hexagonal GdMgAu [P-62m, no. 189]; r2SCAN; lead of the lowest order, collinear or not, over parallel spins: 22 meV per magnetic atom